First-principles data

1. Mn11Pd21 [P4/mmm]: r²SCAN Fermi-level DOS projected onto Mn 3d orbitals (per eV per Mn atom) 0.18, Fermi-level DOS projected onto Pd 4d orbitals (per eV per Pd atom) 0.38
2. C1 Ni1 Sc1 [P4$_2$/mmc]: r²SCAN Fermi-level DOS projected onto Sc 3d orbitals (per eV per Sc atom) 0.32, Fermi-level DOS projected onto Ni 3d orbitals (per eV per Ni atom) 0.56, Fermi-level DOS projected onto C 2p orbitals (per eV per C atom) 0.28
3. Al2 Ga2 La1 Y1 [P-3m1]: r²SCAN Fermi-level DOS projected onto La 5d orbitals (per eV per La atom) 0.87, Fermi-level DOS projected onto La 4f orbitals (per eV per La atom) 0.062, Fermi-level DOS projected onto Y 4d orbitals (per eV per Y atom) 0.80, Fermi-level DOS projected onto Ga 4s orbitals (per eV per Ga atom) 0.010, Fermi-level DOS projected onto Ga 4p orbitals (per eV per Ga atom) 0.19, Fermi-level DOS projected onto Al 3p orbitals (per eV per Al atom) 0.24
4. CrSn2O5 [P-1]: r2SCAN+U Fermi-level DOS projected onto Cr 3d orbitals (per eV per Cr atom) 0.92, Fermi-level DOS projected onto Sn 5s orbitals (per eV per Sn atom) 0.048, Fermi-level DOS projected onto Sn 5p orbitals (per eV per Sn atom) 0.014, Fermi-level DOS projected onto O 2p orbitals (per eV per O atom) 0.058
5. L10 AgAu: r²SCAN Fermi-level DOS projected onto Ag 4d orbitals (per eV per Ag atom) 0.041, Fermi-level DOS projected onto Au 5d orbitals (per eV per Au atom) 0.075
6. Ni$_2$B (dinickel boride) [I4/mcm]: r²SCAN Fermi-level DOS projected onto Ni 3d orbitals (per eV per Ni atom) 0.69, Fermi-level DOS projected onto B 2p orbitals (per eV per B atom) 0.20
7. Au1 Fe4 Pt5 [P4/mmm]: r²SCAN Fermi-level DOS projected onto Fe 3d orbitals (per eV per Fe atom) 0.88, Fermi-level DOS projected onto Pt 5d orbitals (per eV per Pt atom) 0.28, Fermi-level DOS projected onto Au 5d orbitals (per eV per Au atom) 0.19
8. Al1 Co1 La3 [C2/m]: r²SCAN Fermi-level DOS projected onto La 5d orbitals (per eV per La atom) 0.70, Fermi-level DOS projected onto La 4f orbitals (per eV per La atom) 0.083, Fermi-level DOS projected onto Co 3d orbitals (per eV per Co atom) 0.40, Fermi-level DOS projected onto Al 3p orbitals (per eV per Al atom) 0.42
9. MnPd14Sb [P4/mmm]: r²SCAN Fermi-level DOS projected onto Mn 3d orbitals (per eV per Mn atom) 0.13, Fermi-level DOS projected onto Pd 4d orbitals (per eV per Pd atom) 1.02, Fermi-level DOS projected onto Sb 5s orbitals (per eV per Sb atom) 0.10, Fermi-level DOS projected onto Sb 5p orbitals (per eV per Sb atom) 0.33
10. Gd2 Pd1 Si3 [P6/mmm]: r²SCAN Fermi-level DOS projected onto Gd 5d orbitals (per eV per Gd atom) 0.63, Fermi-level DOS projected onto Gd 4f orbitals (per eV per Gd atom) 0.033, Fermi-level DOS projected onto Pd 4d orbitals (per eV per Pd atom) 0.17, Fermi-level DOS projected onto Si 3p orbitals (per eV per Si atom) 0.17
11. Bi2 Pt3 [Ibam]: r²SCAN Fermi-level DOS projected onto Pt 5d orbitals (per eV per Pt atom) 0.26, Fermi-level DOS projected onto Bi 6s orbitals (per eV per Bi atom) 0.034, Fermi-level DOS projected onto Bi 6p orbitals (per eV per Bi atom) 0.29
12. In2 La5 Rh2 [Cmce]: r²SCAN Fermi-level DOS projected onto La 5d orbitals (per eV per La atom) 0.71, Fermi-level DOS projected onto La 4f orbitals (per eV per La atom) 0.087, Fermi-level DOS projected onto Rh 4d orbitals (per eV per Rh atom) 0.22, Fermi-level DOS projected onto In 5s orbitals (per eV per In atom) 0.046, Fermi-level DOS projected onto In 5p orbitals (per eV per In atom) 0.60
13. Zr3GeTe3 [I4132]: r2SCAN+rVV10 Fermi-level DOS projected onto Zr 4d orbitals (per eV per Zr atom) 0.74, Fermi-level DOS projected onto Ge 4s orbitals (per eV per Ge atom) 0.002, Fermi-level DOS projected onto Ge 4p orbitals (per eV per Ge atom) 0.027, Fermi-level DOS projected onto Te 5s orbitals (per eV per Te atom) 0.002, Fermi-level DOS projected onto Te 5p orbitals (per eV per Te atom) 0.13
14. ScAg6Si2 [P4/mmm]: r²SCAN Fermi-level DOS projected onto Sc 3d orbitals (per eV per Sc atom) 0.77, Fermi-level DOS projected onto Ag 4d orbitals (per eV per Ag atom) 0.054, Fermi-level DOS projected onto Si 3p orbitals (per eV per Si atom) 0.32
15. Ca1 In5 Pt2 [Immm]: r²SCAN Fermi-level DOS projected onto Ca 3d orbitals (per eV per Ca atom) 0.20, Fermi-level DOS projected onto Pt 5d orbitals (per eV per Pt atom) 0.18, Fermi-level DOS projected onto In 5s orbitals (per eV per In atom) 0.047, Fermi-level DOS projected onto In 5p orbitals (per eV per In atom) 0.26
16. Ag3 Au2 In1 [C2/c]: r²SCAN Fermi-level DOS projected onto Ag 4d orbitals (per eV per Ag atom) 0.043, Fermi-level DOS projected onto Au 5d orbitals (per eV per Au atom) 0.091, Fermi-level DOS projected onto In 5s orbitals (per eV per In atom) 0.12, Fermi-level DOS projected onto In 5p orbitals (per eV per In atom) 0.58